{"compound": "Fe₃Co₂Pt₃", "space_group": "#71", "method": "DFT-r2SCAN", "remark": "metallic, and in good metals electrons carry most of the heat", "bulk over shear modulus": 3.15, "longitudinal sound speed [km/s]": 4.67, "transverse sound speed [km/s]": 2.21, "mean sound speed [km/s]": 2.48, "Debye temperature [K]": 313, "minimum lattice thermal conductivity [W/(m K)]": 0.91}
{"compound": "TbPd2Si", "space_group": "Pnma", "method": "DFT-r2SCAN", "remark": "metallic, and in good metals electrons carry most of the heat", "bulk over shear modulus": 2.68, "longitudinal sound speed [km/s]": 4.65, "transverse sound speed [km/s]": 2.32, "mean sound speed [km/s]": 2.60, "Debye temperature [K]": 298, "minimum lattice thermal conductivity [W/(m K)]": 0.77}